MgSnTeO6 (space group P-31c) by r2SCAN -> r.m.s. amplitude of thermal vibration of Mg along the c-axis at T = 298 K 0.083 Å, u_rms of Mg perpendicular to c at 298 K 0.061 Å, r.m.s. amplitude of thermal vibration of Sn along the c-axis at T = 298 K 0.052 Å, u_rms of Sn perpendicular to c at 298 K 0.053 Å, r.m.s. amplitude of thermal vibration of Te along the c-axis at T = 298 K 0.051 Å, u_rms of Te perpendicular to c at 298 K 0.047 Å
La4CuO7 (space group C2/m) by r2SCAN -> RMS atomic displacement (O, a axis, 298 K) 0.085 Å, √⟨u_b²⟩ of O at 298 K 0.087 Å, r.m.s. amplitude of thermal vibration of O along the c-axis at T = 298 K 0.096 Å
CdGeO3 perovskite by r2SCAN -> RMS atomic displacement (Cd, a axis, 298 K) 0.072 Å, √⟨u_b²⟩ of Cd at 298 K 0.073 Å, r.m.s. amplitude of thermal vibration of Cd along the c-axis at T = 298 K 0.068 Å, RMS atomic displacement (Ge, a axis, 298 K) 0.053 Å, √⟨u_b²⟩ of Ge at 298 K 0.054 Å, r.m.s. amplitude of thermal vibration of Ge along the c-axis at T = 298 K 0.054 Å
Tl3BS3 (space group P21/m) by r2SCAN -> RMS atomic displacement (Tl, a axis, 298 K) 0.222 Å, √⟨u_b²⟩ of Tl at 298 K 0.196 Å, r.m.s. amplitude of thermal vibration of Tl along the c-axis at T = 298 K 0.201 Å, RMS atomic displacement (B, a axis, 298 K) 0.173 Å, √⟨u_b²⟩ of B at 298 K 0.154 Å, r.m.s. amplitude of thermal vibration of B along the c-axis at T = 298 K 0.153 Å
MgGa2Te4 (space group I-42m) by r²SCAN+rVV10 -> r.m.s. amplitude of thermal vibration of Mg along the c-axis at T = 298 K 0.126 Å, u_rms of Mg perpendicular to c at 298 K 0.135 Å, r.m.s. amplitude of thermal vibration of Ga along the c-axis at T = 298 K 0.128 Å, u_rms of Ga perpendicular to c at 298 K 0.117 Å, r.m.s. amplitude of thermal vibration of Te along the c-axis at T = 298 K 0.119 Å, u_rms of Te perpendicular to c at 298 K 0.118 Å
Ge2P2S6 (space group Pc) by r²SCAN+rVV10 -> RMS atomic displacement (Ge, a axis, 298 K) 0.136 Å, √⟨u_b²⟩ of Ge at 298 K 0.145 Å, r.m.s. amplitude of thermal vibration of Ge along the c-axis at T = 298 K 0.134 Å, RMS atomic displacement (P, a axis, 298 K) 0.109 Å, √⟨u_b²⟩ of P at 298 K 0.115 Å, r.m.s. amplitude of thermal vibration of P along the c-axis at T = 298 K 0.104 Å
LiTiO(AsO4) (space group Pnma) by r2SCAN -> RMS atomic displacement (As, a axis, 298 K) 0.071 Å, √⟨u_b²⟩ of As at 298 K 0.063 Å, r.m.s. amplitude of thermal vibration of As along the c-axis at T = 298 K 0.063 Å, RMS atomic displacement (O, a axis, 298 K) 0.098 Å, √⟨u_b²⟩ of O at 298 K 0.100 Å, r.m.s. amplitude of thermal vibration of O along the c-axis at T = 298 K 0.088 Å
AgScSnSe4 (space group Imma) by r²SCAN+rVV10 -> RMS atomic displacement (Ag, a axis, 298 K) 0.171 Å, √⟨u_b²⟩ of Ag at 298 K 0.129 Å, r.m.s. amplitude of thermal vibration of Ag along the c-axis at T = 298 K 0.141 Å, RMS atomic displacement (Sc, a axis, 298 K) 0.126 Å, √⟨u_b²⟩ of Sc at 298 K 0.127 Å, r.m.s. amplitude of thermal vibration of Sc along the c-axis at T = 298 K 0.133 Å
LiSr2CoN2 (space group P42/mnm) by r2SCAN -> r.m.s. amplitude of thermal vibration of Li along the c-axis at T = 298 K 0.160 Å, u_rms of Li perpendicular to c at 298 K 0.121 Å, r.m.s. amplitude of thermal vibration of Sr along the c-axis at T = 298 K 0.082 Å, u_rms of Sr perpendicular to c at 298 K 0.092 Å, r.m.s. amplitude of thermal vibration of Co along the c-axis at T = 298 K 0.091 Å, u_rms of Co perpendicular to c at 298 K 0.083 Å
CaIn2Se4 (space group Cccm) by r²SCAN+rVV10 -> RMS atomic displacement (Se, a axis, 298 K) 0.112 Å, √⟨u_b²⟩ of Se at 298 K 0.123 Å, r.m.s. amplitude of thermal vibration of Se along the c-axis at T = 298 K 0.111 Å
BaNd2MnS5 (space group I4/mcm) by r2SCAN -> r.m.s. amplitude of thermal vibration of S along the c-axis at T = 298 K 0.107 Å, u_rms of S perpendicular to c at 298 K 0.106 Å
ZnGa2GeN4 (space group I-42m) by r2SCAN -> r.m.s. amplitude of thermal vibration of Zn along the c-axis at T = 298 K 0.072 Å, u_rms of Zn perpendicular to c at 298 K 0.067 Å, r.m.s. amplitude of thermal vibration of Ga along the c-axis at T = 298 K 0.060 Å, u_rms of Ga perpendicular to c at 298 K 0.059 Å, r.m.s. amplitude of thermal vibration of Ge along the c-axis at T = 298 K 0.054 Å, u_rms of Ge perpendicular to c at 298 K 0.054 Å